compound & space group & functional & result \\
\hline
Si6C6H7 & Cc & r2SCAN meta-GGA & unit cell volume 1626 Å³; number of formula units Z 8 \\
Sc$_{4}$InN$_{5}$ & R$\bar{3}$m & PET-OMAD-S (machine-learned potential) & cell volume V (hexagonal axes) 342.8 Å³; number of formula units Z 3 \\
Ga$_{3}$PO$_{7}$ & R3m & DFT-LDA & unit cell volume (hexagonal axes, 33 atoms) 357.0 Å³ \\
RhIrNiAl & R3m & DFT (PBE) & volume of the unit cell (hexagonal axes, Z = 6) 325.2 Å³ \\